Calculations on Li₂TlICl₂ (I4̄2m) with HISS yield a hole mass (harmonic mean over directions) of 1.116 m_e, a highest zone-centre vibration of the computed cell of 392.3 cm⁻¹ and an energy of mixing from Li2TlI3 and Li2TlCl3 in the P-4m2 structure of -1.553 meV/atom. With r2SCAN with HSE06 band edges, we obtain for the point defect Vac(Se) in ordered BeSe₀.₅S₀.₅ (I4̄2d) (remark: further charges may be stable) a transition level above valence band (+2/+1) of 1.96 eV, a transition level below conduction band (+2/+1) of 1.74 eV, a transition level above valence band (+1/0) of 2.10 eV and a transition level below conduction band (+1/0) of 1.59 eV. Calculations on La2CoPtC (P4/mmm) with r2SCAN yield a volume of 20.4 Å³/atom. With r2SCAN+rVV10, we obtain for Ba₂Te₃O₈ (C2/c) a bulk modulus of 15 GPa. With r2SCAN, we obtain for CdSiP₂ (I4̄2d) a mean Bader charge (Cd) of 0.66 e, a mean Bader charge (Si) of 2.13 e and a mean Bader charge (P) of -1.39 e. Calculations on SrCuVO₄(OH) (P2₁2₁2₁) with r2SCAN+U yield a field gradient Vzz (H) of 3.38 ×10²¹ V/m², a field gradient's asymmetry (H) of 0.04, a quadrupole coupling size (H) of 0.234 MHz and a highest NQR line (H) of 0.178 MHz. Calculations on Ba₅O₄ (Immm) (spin-orbit: if heavy) with r2SCAN yield a logarithmic mean energy of the phonons that couple in r2SCAN, with any correction for spin-orbit coupling of 12.6 meV, a London penetration depth without defects of 92 nm, a coherence length without defects in r2SCAN, with any correction for spin-orbit coupling of 1862 nm and a product of λ and the phonons' mean square energy in r2SCAN, with any correction for spin-orbit coupling of 133 meV². With r2SCAN+rVV10, we obtain for P6₃/mmc ZrNi₃(101̄0) grown on C2/m MgMoO₄(110) a shortest distance across of 1.92 Å and an interface dipole of 0.09 eV.